Computed values

Crystal, Symmetry, Theory, Result
K2UF6, P-62m, r2SCAN+U, magnitude of the U spin magnetic moment with spin-orbit coupling 1.61 Bohr magnetons
monoclinic I4 K2 Rb1 Tl1, No. 10, r2SCAN+rVV10, phonon free energy at 50 K 9 meV atom⁻¹; phonon free energy at 100 K -3 meV atom⁻¹; phonon free energy at 200 K -43 meV atom⁻¹; phonon free energy at 298 K -95 meV atom⁻¹; phonon free energy at 600 K -301 meV atom⁻¹; phonon free energy at 1000 K -634 meV atom⁻¹
monoclinic Rh1 S4 Sc1 Sr1, No. 11, r2SCAN, volume 22.6 Å³/atom
monoclinic Cs2 Te3 U1, No. 12, r2SCAN+rVV10, volume 43.7 Å³/atom